{"formula": "PtSeTe", "sg": "C2/m", "case": "antimony substitutional on selenium (Sb_Se) (site 2 of 2), 1 in 12", "xc": "HSE06+D3(BJ)", "density of states within about 0.4 eV of the Fermi level [states/eV per atom]": 0.221}
{"formula": "Ir3CuAl4", "sg": "P4/mmm", "xc": "OFR2", "density of states within about 0.4 eV of the Fermi level [states/eV per atom]": 0.217}